Formula & Symmetry & Case & Functional & Remark & Result \\
\hline
triclinic sodium technetium chloride NaTcCl$_{4}$ & P$\bar{1}$, No. 2 & - & r2SCAN+rVV10 & - & hole density of states mass 8.5 m_e; effective density of valence states at 300 K 6.2e+20 per cm³; distance to the next valence band of its spin 0.33 eV \\
orthorhombic lanthanum nickel germanide La$_{3}$NiGe$_{2}$ & Pnma, No. 62 & - & r²SCAN & metallic, and in good metals electrons carry most of the heat & bulk over shear modulus 1.91; longitudinal sound speed 3.81 km/s; transverse sound speed 2.12 km/s; mean sound speed 2.36 km/s; Debye temperature 236 K; minimum lattice thermal conductivity 0.51 W/(m K) \\
monoclinic SrYBS$_{4}$ & P2$_{1}$/m, No. 11 & - & r²SCAN & - & field gradient Vzz (B) -0.31 ×10²¹ V/m²; field gradient's asymmetry (B) 0.64; quadrupole coupling size (B) 0.308 MHz; highest NQR line (B) 0.164 MHz \\
tetragonal LiZrPd intermetallic & P4/nmm, No. 129 & - & r²SCAN & - & field gradient Vzz (Li) -0.02 ×10²¹ V/m²; field gradient Vzz (Zr) 3.38 ×10²¹ V/m²; field gradient's asymmetry (Zr) 0.00; quadrupole coupling size (Zr) 14.4 MHz; highest NQR line (Zr) 4.31 MHz; field gradient Vzz (Pd) -6.46 ×10²¹ V/m² \\
CaZn7Sn16O40 & Fmm2 & - & r2SCANh & - & calculated band gap 2.67 eV \\
MgCdTeSe & Cc & - & r2SCAN+rVV10 and r2SCAN & - & strongest infrared line 284 cm-1; strongest infrared line's intensity 159 km/mol; total infrared intensity 838 km/mol; highest polar longitudinal frequency 308 cm-1 \\
hexagonal lithium lead nitride LiPbN & P6$_{3}$mc, No. 186 & - & HSE & doubtful: it includes the strain energy of another functional's geometry & formation energy 0.04 eV per atom \\
cubic Sr$_{3}$Ag$_{4}$Al$_{4}$ intermetallic & I$\bar{4}$3m, No. 217 & - & r²SCAN & - & unscreened plasma energy of free electrons 2.58 eV; lowest plasmon 10.53 eV; plasmonic quality −ε1/ε2 at 633 nm 0.19; sunlight absorbed by an opaque piece 41 %; daylight through a 10 nm film 24 %; mean interband ε2 from 800 to 2500 nm 33 \\
cubic sodium protactinium fluoride NaPaF$_{6}$ & Fm$\bar{3}$m, No. 225 & - & r²SCAN & - & volume 21.0 Å³ per atom \\
tetragonal lanthanum indium telluride La$_{4}$InTe$_{3}$ & I4/mmm, No. 139 & Pb substitutional on In, 1 in 4 & GGA-PBEsol & - & density of states within about 0.4 eV of the Fermi level 0.517 states/eV per atom \\
trigonal Hf$_{2}$ZrTaFe$_{8}$ intermetallic & P3m1, No. 156 & - & r²SCAN & - & plasma frequency 2.90 eV; rms Fermi velocity 2.80 ×10⁵ m/s; resistivity times mean free path 17.4 ×10⁻¹⁶ Ω m²; lowest plasma frequency 2.87 eV; highest plasma frequency 2.97 eV; resistivity times mean free path along best axis 15.4 ×10⁻¹⁶ Ω m² \\
glaserite-type K$_{3}$NaMo$_{2}$O$_{8}$ & P$\bar{3}$m1, No. 164 & - & r²SCAN & - & energy above hull 5 meV/atom; cohesive energy 4.95 eV/atom; density 3.22 g/cm³ \\
skutterudite SrRu$_{4}$Sb$_{12}$(211) slab & - & terminated by Sb over Sb and SrRu$_{2}$ & r²SCAN & - & work function 4.19 eV \\
trigonal In$_{2}$GaPAs$_{2}$ & P3m1, No. 156 & neutral antisite Ga on the In sublattice (site 1 of 4), 48-atom cell, from the pure elements & LDA & doubtful: it includes the strain energy of another functional's geometry & formation energy -0.15 eV \\
sulvanite-type Cu$_{3}$NbS$_{4}$ & - & holes & HSE06+SOC & - & Seebeck coefficient at 600 K (doping 1e+18 per cm³) 690 μV/K; Seebeck coefficient at 600 K (doping 1e+19 per cm³) 492 μV/K; Seebeck coefficient at 600 K (doping 1e+20 per cm³) 298 μV/K; Seebeck coefficient at 600 K (doping 1e+21 per cm³) 125 μV/K \\
monoclinic Sc$_{3}$Hf$_{2}$Co$_{2}$ intermetallic & C2/m, No. 12 & - & r²SCAN & - & states at the Fermi level 0.79 per eV per atom \\